First-principles data

## Cu2 Ni3 Ru2 (R3m, rhombohedral)
PBEsol+DMFT results
coefficient of the T-linear term in the electronic heat capacity: 34.041 mJ/(mol K²)

## Co5 Ru3 (Pmm2, orthorhombic)
PBEsol+DMFT results
coefficient of the T-linear term in the electronic heat capacity: 78.096 mJ/(mol K²)

## Al4 Cu1 Mn1 Sc2 (Amm2, orthorhombic)
PBEsol+DMFT results
coefficient of the T-linear term in the electronic heat capacity: 45.592 mJ/(mol K²)

## Pt3CuNi4 (Pmm2)
PBEsol+DMFT results
coefficient of the T-linear term in the electronic heat capacity: 80.88 mJ/(mol K²)

## Dy2 Ir1 Ru3 Si4 (C222, orthorhombic)
PBEsol+DMFT results
coefficient of the T-linear term in the electronic heat capacity: 9.59 mJ/(mol K²)

## Cr1 W3 (Fm-3m, cubic)
PBEsol+DMFT results
coefficient of the T-linear term in the electronic heat capacity: 5.964 mJ/(mol K²)

## As1 Nb1 O2 Sr1 (P4/mmm, tetragonal)
PBEsol+DMFT results
coefficient of the T-linear term in the electronic heat capacity: 0.335 mJ/(mol K²)

## VRhNiZn (P4mm), (110) surface, 5.7 Å film
PBEsol+DMFT results
coefficient of the T-linear term in the electronic heat capacity: 10.840 mJ/(mol K²)

## Ti3Mn2Fe (P4/mmm)
PBEsol+DMFT results
coefficient of the T-linear term in the electronic heat capacity: 13.752 mJ/(mol K²)

## Ti2CrIr (Fm-3m)
PBEsol+DMFT results
coefficient of the T-linear term in the electronic heat capacity: 12.020 mJ/(mol K²)

## As1 Co2 In1 P1 (Fmm2, orthorhombic), on the lattice of MgCo2AsP
PBEsol+DMFT results
coefficient of the T-linear term in the electronic heat capacity: 12.355 mJ/(mol K²)

## Al2 Ba1 Ni2 (C2/m, monoclinic), on the lattice of BaNi2Ga2
PBEsol+DMFT results
coefficient of the T-linear term in the electronic heat capacity: 7.960 mJ/(mol K²)

## Ni1 Pd1 (Pmma, orthorhombic), at 9 GPa
PBEsol+DMFT results
coefficient of the T-linear term in the electronic heat capacity: 37.02 mJ/(mol K²)

## Ag1 Co1 Ni1 Sb4 (C2/m, monoclinic)
PBEsol+DMFT results
coefficient of the T-linear term in the electronic heat capacity: 11.438 mJ/(mol K²)

## Co1 Nb1 Ru3 Ti3 (P4mm, tetragonal)
PBEsol+DMFT results
coefficient of the T-linear term in the electronic heat capacity: 30.176 mJ/(mol K²)

## Cr1 Mo3 (P4/mmm, tetragonal), (110)-oriented surface, 6.5 Å film
PBEsol+DMFT results
coefficient of the T-linear term in the electronic heat capacity: 12.068 mJ/(mol K²)